Calculated properties

Calculations on La7Y5Nb4O28 [Pm] with r²SCAN yield an energy above hull of 0.0 meV/atom, a cohesive energy of 7.10 eV/atom and a density of 5.90 g/cm³.

With r²SCAN+U, we obtain for Ba2SrCo2O6 [R-3m] an energy above hull of 80 meV/atom and a density of 4.84 g/cm³.